Within DFT (r2SCAN), dipotassium imidodisulfate (C2/c) is found to have a size of the N NMR quadrupolar coupling CQ of 6.14 MHz, a maximum nitrogen nuclear quadrupole resonance (NQR) frequency of 5.00 MHz, a H-site Vzz of 3.56 ×10²¹ V/m², a quadrupole asymmetry parameter for hydrogen of 0.24, a size of the H NMR quadrupolar coupling CQ of 0.246 MHz and a maximum hydrogen nuclear quadrupole resonance (NQR) frequency of 0.199 MHz.
Within DFT (r2SCAN), potassium arsenite (Pbcm) is found to have a size of the As NMR quadrupolar coupling CQ of 239 MHz and a maximum arsenic nuclear quadrupole resonance (NQR) frequency of 121 MHz.
Within r2SCAN+U+rVV10, NaCaCrCl6 (P-31c) is found to have a size of the Ca NMR quadrupolar coupling CQ of 1.39 MHz, a maximum calcium nuclear quadrupole resonance (NQR) frequency of 0.298 MHz, a Cr-site Vzz of -0.20 ×10²¹ V/m², a quadrupole asymmetry parameter for chromium of 0.00, a size of the Cr NMR quadrupolar coupling CQ of 0.728 MHz and a maximum chromium nuclear quadrupole resonance (NQR) frequency of 0.364 MHz.
CuSbSe (P2_13) was studied in DFT (r2SCAN), where its size of the Sb NMR quadrupolar coupling CQ equals 311 MHz, its maximum antimony nuclear quadrupole resonance (NQR) frequency equals 93.3 MHz, its Se-site Vzz equals 11.3 ×10²¹ V/m² and its quadrupole asymmetry parameter for selenium equals 0.00.
BaCuScSe3 (Cmcm) was studied in DFT (r2SCAN), where its size of the Cu NMR quadrupolar coupling CQ equals 3.02 MHz, its maximum copper nuclear quadrupole resonance (NQR) frequency equals 1.58 MHz, its Sc-site Vzz equals 0.77 ×10²¹ V/m², its quadrupole asymmetry parameter for scandium equals 0.41, its size of the Sc NMR quadrupolar coupling CQ equals 4.09 MHz and its maximum scandium nuclear quadrupole resonance (NQR) frequency equals 0.861 MHz.
Ba3LaSb2O9 (P-3m1) was studied in DFT (r2SCAN), where its size of the Sb NMR quadrupolar coupling CQ equals 83.3 MHz and its maximum antimony nuclear quadrupole resonance (NQR) frequency equals 25.0 MHz.
Mo3Al2GeSi3 (C2) was studied in DFT (r2SCAN), where its size of the Ge NMR quadrupolar coupling CQ equals 39.4 MHz and its maximum germanium nuclear quadrupole resonance (NQR) frequency equals 6.45 MHz.
Within r2SCAN+rVV10, BaPtBi (P-6m2) is found to have a size of the Bi NMR quadrupolar coupling CQ of 268 MHz and a maximum bismuth nuclear quadrupole resonance (NQR) frequency of 44.6 MHz.
Li2Sr3Zn2P4 (P-3m1) was studied in DFT (r2SCAN), where its size of the Zn NMR quadrupolar coupling CQ equals 2.45 MHz and its maximum zinc nuclear quadrupole resonance (NQR) frequency equals 0.736 MHz.
ordered Cs0.5Rb0.5N3 (I422) was studied in DFT (r2SCAN), where its size of the Rb NMR quadrupolar coupling CQ equals 0.547 MHz and its maximum rubidium nuclear quadrupole resonance (NQR) frequency equals 0.273 MHz.
Within DFT (r2SCAN), CsNaHg2F8 (P-1) is found to have a size of the Na NMR quadrupolar coupling CQ of 0.954 MHz and a maximum sodium nuclear quadrupole resonance (NQR) frequency of 0.536 MHz.
KLiUS3 (Cmcm) was studied in DFT (r2SCAN), where its size of the Li NMR quadrupolar coupling CQ equals 0.046 MHz and its maximum lithium nuclear quadrupole resonance (NQR) frequency equals 0.026 MHz.
CsRbSnCl4 (I4mm) was studied in r2SCAN+rVV10, where its size of the Rb NMR quadrupolar coupling CQ equals 8.05 MHz, its maximum rubidium nuclear quadrupole resonance (NQR) frequency equals 4.03 MHz, its Sn-site Vzz equals -1.18 ×10²¹ V/m² and its quadrupole asymmetry parameter for tin equals 0.00.
AlH7B2P2O13 (C2/c) was studied in DFT (r2SCAN), where its size of the B NMR quadrupolar coupling CQ equals 0.186 MHz, its maximum boron nuclear quadrupole resonance (NQR) frequency equals 0.098 MHz, its P-site Vzz equals -2.64 ×10²¹ V/m² and its quadrupole asymmetry parameter for phosphorus equals 0.67.
Within DFT (r2SCAN), HfCu2P2 (P-3m1) is found to have a size of the Cu NMR quadrupolar coupling CQ of 3.62 MHz, a maximum copper nuclear quadrupole resonance (NQR) frequency of 1.81 MHz, a P-site Vzz of 0.57 ×10²¹ V/m² and a quadrupole asymmetry parameter for phosphorus of 0.00.
K6ZnF12 (R-3) was studied in DFT (r2SCAN), where its size of the Zn NMR quadrupolar coupling CQ equals 1.92 MHz and its maximum zinc nuclear quadrupole resonance (NQR) frequency equals 0.576 MHz.
Sr2Pd6AlSi (C2/m) was studied in DFT (r2SCAN), where its size of the Al NMR quadrupolar coupling CQ equals 17.3 MHz, its maximum aluminum nuclear quadrupole resonance (NQR) frequency equals 5.17 MHz, its Si-site Vzz equals -4.74 ×10²¹ V/m² and its quadrupole asymmetry parameter for silicon equals 0.08.
MgHfZr2N4 (P2/m) was studied in DFT (r2SCAN), where its size of the Hf NMR quadrupolar coupling CQ equals 176 MHz and its maximum hafnium nuclear quadrupole resonance (NQR) frequency equals 36.6 MHz.
MgNiBi (P4/nmm) was studied in DFT (r2SCAN), where its size of the Ni NMR quadrupolar coupling CQ equals 4.19 MHz, its maximum nickel nuclear quadrupole resonance (NQR) frequency equals 2.09 MHz, its Bi-site Vzz equals -22.3 ×10²¹ V/m², its quadrupole asymmetry parameter for bismuth equals 0.00, its size of the Bi NMR quadrupolar coupling CQ equals 228 MHz and its maximum bismuth nuclear quadrupole resonance (NQR) frequency equals 38.0 MHz.
Within DFT (r2SCAN), CaAg3In2 (P6_3/mmc) is found to have a size of the In NMR quadrupolar coupling CQ of 172 MHz and a maximum indium nuclear quadrupole resonance (NQR) frequency of 28.7 MHz.
C10H8Cl2I2N2Pt (C2/c) was studied in r2SCAN+rVV10, where its size of the I NMR quadrupolar coupling CQ equals 1923 MHz, its maximum iodine nuclear quadrupole resonance (NQR) frequency equals 576 MHz, its Cl-site Vzz equals 20.5 ×10²¹ V/m², its quadrupole asymmetry parameter for chlorine equals 0.08, its size of the Cl NMR quadrupolar coupling CQ equals 40.5 MHz and its maximum chlorine nuclear quadrupole resonance (NQR) frequency equals 20.3 MHz.
RbNiMnS3 (P21/m) was studied in DFT (r2SCAN), where its size of the Mn NMR quadrupolar coupling CQ equals 9.07 MHz and its maximum manganese nuclear quadrupole resonance (NQR) frequency equals 2.68 MHz.
Within DFT (r2SCAN), CuGaAl2 (Cmcm) is found to have a size of the Ga NMR quadrupolar coupling CQ of 20.6 MHz, a maximum gallium nuclear quadrupole resonance (NQR) frequency of 10.8 MHz, an Al-site Vzz of -0.37 ×10²¹ V/m², a quadrupole asymmetry parameter for aluminum of 0.97, a size of the Al NMR quadrupolar coupling CQ of 1.31 MHz and a maximum aluminum nuclear quadrupole resonance (NQR) frequency of 0.347 MHz.
Within r2SCAN+rVV10, VMoSe2S2 (P-6m2) is found to have a size of the Mo NMR quadrupolar coupling CQ of 3.23 MHz, a maximum molybdenum nuclear quadrupole resonance (NQR) frequency of 0.969 MHz, a Se-site Vzz of -9.80 ×10²¹ V/m², a quadrupole asymmetry parameter for selenium of 0.00, a S-site Vzz of -5.18 ×10²¹ V/m² and a quadrupole asymmetry parameter for sulfur of 0.00.
Within DFT (r2SCAN), Sr2CaPd4Zn3 (P-4m2) is found to have a size of the Ca NMR quadrupolar coupling CQ of 2.24 MHz and a maximum calcium nuclear quadrupole resonance (NQR) frequency of 0.480 MHz.
Within r2SCAN+U, Ca2CrF6 (P4_2/mnm) is found to have a size of the Cr NMR quadrupolar coupling CQ of 38.9 MHz and a maximum chromium nuclear quadrupole resonance (NQR) frequency of 19.6 MHz.
Sr2TiMoO6 (C2/m) was studied in r2SCAN+U, where its size of the Ti NMR quadrupolar coupling CQ equals 12.3 MHz, its maximum titanium nuclear quadrupole resonance (NQR) frequency equals 2.62 MHz, its Mo-site Vzz equals -10.8 ×10²¹ V/m², its quadrupole asymmetry parameter for molybdenum equals 0.10, its size of the Mo NMR quadrupolar coupling CQ equals 5.74 MHz and its maximum molybdenum nuclear quadrupole resonance (NQR) frequency equals 1.72 MHz.
Within r2SCAN+rVV10, C12H17NO4S (P2_1) is found to have a size of the S NMR quadrupolar coupling CQ of 7.18 MHz and a maximum sulfur nuclear quadrupole resonance (NQR) frequency of 3.75 MHz.
MnHfSe4 (P2/m) was studied in r2SCAN+rVV10, where its size of the Hf NMR quadrupolar coupling CQ equals 342 MHz and its maximum hafnium nuclear quadrupole resonance (NQR) frequency equals 66.9 MHz.
Within r2SCAN+U, Sr3Fe2Ge3O12 (Ia-3d) is found to have a size of the O NMR quadrupolar coupling CQ of 6.55 MHz and a maximum oxygen nuclear quadrupole resonance (NQR) frequency of 1.93 MHz.
Ti2Pd3Al (Cmmm) was studied in DFT (r2SCAN), where its size of the Al NMR quadrupolar coupling CQ equals 2.74 MHz and its maximum aluminum nuclear quadrupole resonance (NQR) frequency equals 0.813 MHz.
CoGa2TiO6 (R3) was studied in r2SCAN+U, where its size of the Ti NMR quadrupolar coupling CQ equals 16.5 MHz and its maximum titanium nuclear quadrupole resonance (NQR) frequency equals 3.54 MHz.